Calculated properties

SrCF (No. 12)
functional: DFT-r2SCAN
maximum polar LO phonon wavenumber: 374 cm^-1

monoclinic ScAl3N4 (010) [wurtzite (11-20)] grown on cubic Si (111)
functional: r2SCAN+rVV10
shortest nearest-neighbour distance across the interface: 1.78 Å
interface dipole Δ: -1.86 eV

TiCrB3 (No. 63)
functional: DFT-r2SCAN
largest magnetic moment from the spin density integrated over an atomic sphere: 1.38 μB

Sc2CuGa3 (Pmm2)
functional: DFT-r2SCAN
net magnetic moment μ: 0.00 μB per atom

ilmenite-type ZnSnO3
functional: DFT-r2SCAN
E_f: -1.72 eV atom⁻¹

stannite Ag2CdSnS4, Cd vacancy, in the growth that favours it most
functional: r2SCAN+rVV10 with HSE06 band edges
remark: further charges may be stable
defect formation energy with E_F halfway between the VBM and CBM: 1.64 eV

VRh4Zn2Ga (P4/mmm)
functional: DFT-r2SCAN
volume per atom: 13.3 A^3/atom

NiGe2 (No. 225)
functional: DFT-r2SCAN
bulk modulus K: 122 GPa

BaHfBi2 (No. 166)
functional: r2SCAN+rVV10
volume per atom: 33.6 A^3/atom

Hf5Mn4Co (No. 123)
functional: DFT-r2SCAN
shortest Hf–Mn bond length: 2.70 Å
shortest Hf–Co bond length: 2.74 Å

NaMgAs (No. 129)
functional: DFT-HSE06
calculated energy gap: 1.82 eV

Ca3GaP3 (No. 64)
functional: DFT-r2SCAN
rms displacement of Ca along the a axis at 298 K: 0.106 Å
root-mean-square displacement of calcium atoms along b at 298 K: 0.109 Å
root mean square atomic displacement (Ca, ∥ c, 298 K): 0.099 Å
rms displacement of Ga along the a axis at 298 K: 0.090 Å
root-mean-square displacement of gallium atoms along b at 298 K: 0.089 Å
root mean square atomic displacement (Ga, ∥ c, 298 K): 0.093 Å

Ca2LaSbO6 (No. 14)
functional: DFT-r2SCAN
lanthanum 5d occupation number per atom: 1.2
barycentre of the filled part of the La 5d band referenced to the valence band edge E_v: -2.39 eV
lanthanum 4f occupation number per atom: 0.3
barycentre of the filled part of the La 4f band referenced to the valence band edge E_v: -1.31 eV
antimony 5s occupation number per atom: 0.7
barycentre of the filled part of the Sb 5s band referenced to the valence band edge E_v: -7.06 eV

CaNi3(P2O7)2 (No. 14)
functional: r2SCAN+U
elastic constant C11: 169 GPa
elastic constant C12: 64.8 GPa
elastic constant C13: 79.5 GPa
elastic constant C22: 165 GPa
elastic constant C23: 80.4 GPa
elastic constant C33: 223 GPa

YRh2Sn (Fm-3m)
functional: DFT-r2SCAN
color coordinate L*: 70
CIELAB a* (+ red, − green): 6
colour coordinate b*: -5
C* (CIELAB color): 7

BaFeRuO6 (No. 149)
functional: r2SCAN+U
shear elastic modulus: 26.7 GPa
Young modulus: 71.9 GPa
Poisson coefficient: 0.35
density: 4.93 g cm⁻³
bulk modulus −V(∂P/∂V): 68.5 GPa
universal anisotropy index A^U: 3.2